Calculated properties

At the rev-vdW-DF2 level, Sn2VSSe5 (P3m1) (in the TaSn2SSe5 lattice) shows a density of states within about 0.2 eV of the Fermi energy of 0.354 states/eV per atom, a spin polarization near the Fermi level of 69.64 % and a maximum spin magnetic moment on a single atom of 1.304 Bohr magnetons.
At the r2SCAN+SOC level, W5HfTa2 (Pmm2) shows a density of states within about 0.2 eV of the Fermi energy of 0.865 states/eV per atom.
According to r2SCAN, MoTi2 (C2/m) has a density of states within about 0.2 eV of the Fermi energy of 1.069 states/eV per atom.
At the rev-vdW-DF2 level, RhIrMoTa (Pmmm) shows a density of states within about 0.2 eV of the Fermi energy of 0.794 states/eV per atom, a polycrystalline shear modulus in the Voigt-Reuss-Hill approximation of 132.4 GPa, an isotropic Young's modulus in the Voigt–Reuss–Hill (VRH) scheme of 344.3 GPa, a Poisson's ratio (Hill) of 0.300, a speed of sound (longitudinal, polycrystalline) of 5.445 km s⁻¹ and a transverse sound velocity v_t of the polycrystalline aggregate of 2.911 km s⁻¹.